Computed values

| Compound | System | experiment | Method | Calculated bandgap energy [eV] |
|---|---|---|---|---|
| β-strontium bromide | - | - | DD-r2SCANH with spin-orbit coupling | 6.83 |
| fcc elemental silver | +0.75% biaxial strain in the (001) plane | unstrained Ag (Fm-3m): band gap 0 eV (a metal, no gap) | r2SCAN meta-GGA | 0.00 |